formula	space group	case	theory	remark	result
Ag1 Ca2 Sr1	P4/mmm	-	r²SCAN	-	average Bader volume of Sr 34.7 Å3; average Bader volume of Ca 31.8 Å3; average Bader volume of Ag 47.0 Å3
Y3Te2S2	C2/m	-	r2SCAN+rVV10	-	N(EF) 0.26 per eV per atom
CoFeF6	P-1	-	r2SCAN+U	-	zz component of the Co electric-field-gradient tensor in its principal axis system 23.3 ×10²¹ V/m²; Co quadrupolar asymmetry parameter ηQ 0.08; modulus of the cobalt nuclear quadrupole coupling e²Qq/h 236 MHz; highest nuclear quadrupole resonance frequency of cobalt 50.6 MHz; zz component of the Fe electric-field-gradient tensor in its principal axis system -1.68 ×10²¹ V/m²; Fe quadrupolar asymmetry parameter ηQ 0.26
Bi2 Ir2 Y7	Imm2	-	r²SCAN	-	product of resistivity and electron mean free path along the least favourable axis 84.5 ×10⁻¹⁶ Ω m²; degree of spin polarization of the current 14 %
Cu1 S3 Tl1 Zr1	Cmcm	at T = 300 K	r²SCAN	-	median heat-carrier MFP 5.1 nm; κ-weighted median phonon speed 2.7 km s⁻¹; median τph (heat carriers) 2.1 ps
Mo2B(001) (I4/mcm) on InGa3N4(010) (Cm) [wurtzite (11-20)]	-	-	r2SCAN+rVV10	-	closest atomic contact across the interface 2.03 Å; interface dipole potential 1.08 eV
Lu2SnO4	P212121	-	r2SCAN+rVV10	-	calculated minimum direct band gap 1.41 eV
Y3ZnN	Cmcm	-	r²SCAN	-	electron occupation of the 4d subshell per yttrium atom 2.0; centre of gravity of the occupied Y 4d states with respect to the Fermi energy -1.80 eV; electron occupation of the 3d subshell per zinc atom 9.9; centre of gravity of the occupied Zn 3d states with respect to the Fermi energy -7.04 eV; electron occupation of the 2p subshell per nitrogen atom 4.2; centre of gravity of the occupied N 2p states with respect to the Fermi energy -3.51 eV
Ag1 F4 H1	Cmcm	-	r2SCAN+rVV10	-	E above hull 48 meV atom⁻¹; crystal binding energy relative to isolated atoms 2.80 eV/atom; density 4.30 g/cm^3
S3 Se1 Sn4	Pm	positive charge carriers (holes)	HSE06 + spin-orbit coupling	-	thermopower at 600 K for a doping level of 1e+18 cm⁻³ 540 μV K⁻¹; thermopower at 600 K for a doping level of 1e+19 cm⁻³ 341 μV K⁻¹; thermopower at 600 K for a doping level of 1e+20 cm⁻³ 144 μV K⁻¹; thermopower at 600 K for a doping level of 1e+21 cm⁻³ 64 μV K⁻¹
C7H6N2O2S	Pna21	-	r2SCAN+rVV10	-	mean Bader charge on carbon atoms 0.09 e; mean Bader charge on hydrogen atoms 0.23 e; mean Bader charge on oxygen atoms -0.50 e; mean Bader charge on nitrogen atoms -0.48 e; mean Bader charge on sulfur atoms -0.01 e
bixbyite indium oxide	-	defect pair of a substitutional gallium impurity at the indium site and a substitutional silicon impurity at the indium site	r²SCAN	-	ΔE relative to the closest pair (lowest found, q = +1, d = 5.08 Å) 0.29 eV; ΔE relative to the closest pair (lowest found, q = +1, d = 5.13 Å) 0.24 eV
Ga1 K1 Sn1 Te3	Cmcm	-	r2SCAN+rVV10	-	atomic volume 33.4 A^3/atom
As1 B1 O5 Pb1	P31	-	r²SCAN	-	largest electro-optic tensor element rij 1.55 pm/V; (n³r)_max 11.6 pm/V; largest n³r divided by the dielectric constant along the field 0.68 pm/V
La2 Pt2 Si1	Immm	-	r²SCAN	-	average Bader volume of La 21.5 Å3; average Bader volume of Pt 23.8 Å3; average Bader volume of Si 20.7 Å3
S1 Sc4 Se3	Cmmm	-	r2SCAN, quasi-harmonic to first order	-	r2SCAN-calculated average linear thermal expansivity at T = 300 K 12.3 ×10⁻⁶ K⁻¹; average linear thermal expansion coefficient from 300 to 1000 K calculated with r2SCAN 13.2 ×10⁻⁶ K⁻¹; Grüneisen γ (300 K, r²SCAN) 1.66; r2SCAN thermal pressure coefficient at 300 K 3.27 MPa/K
Ag11 Ca3	Immm	-	r²SCAN	-	absorption cross section per unit volume of a small sphere in water from 400 to 700 nm 39 μm²/μm³; absorption cross section per unit volume of a small sphere in water from 700 to 1350 nm 2.7 μm²/μm³
o-hafnium oxide	Pca21	defect pair of a substitutional titanium impurity at the hafnium site and an oxygen interstitial	HSE06	shallow levels aren't counted	maximum stable defect charge q 2 e
Hf2TiAl	P4/mmm	-	r²SCAN	-	zz component of the Hf electric-field-gradient tensor in its principal axis system -4.86 ×10²¹ V/m²; Hf quadrupolar asymmetry parameter ηQ 0.14; modulus of the hafnium nuclear quadrupole coupling e²Qq/h 396 MHz; highest nuclear quadrupole resonance frequency of hafnium 84.7 MHz; zz component of the Ti electric-field-gradient tensor in its principal axis system -2.84 ×10²¹ V/m²; Ti quadrupolar asymmetry parameter ηQ 0.05
LaOCl(001) (P4/nmm) on Mg2NF(001) (I41/amd)	-	-	r2SCAN+rVV10 with HSE06 band edges	-	Ev(LaOCl) - Ev(Mg2NF) -2.20 eV; Ec(LaOCl) - Ec(Mg2NF) -0.27 eV
Sr2InWO6	P21/c	-	r2SCAN+U	-	modulus of elasticity in shear 68.3 GPa; Young's modulus 179 GPa; Poisson's ratio σ 0.31; density 7.09 g/cm^3; bulk modulus under hydrostatic loading 158 GPa; Ranganathan–Ostoja-Starzewski anisotropy index 0.09
Rb3Cd2ZnF9	P-3m1	-	r²SCAN	-	atomic volume 16.0 A^3/atom
Ca6 Se8 Zr1	Fm-3m	-	r²SCAN	-	wavenumber of the lowest-lying optical phonon at the Brillouin zone centre (negative if imaginary) 78.54 cm⁻¹; ε∞ (isotropic average) 5.350; n_avg (long-wavelength limit, mean over directions) 2.313; birefringence (ne − no) 0.000
Si2N2O(110) (Cmc21) on CaNb2O6(010) (Pbcn)	-	-	r2SCAN+rVV10	-	W_sep 2.24 J/m^2; closest atomic contact across the interface 1.64 Å; interface dipole potential 1.00 eV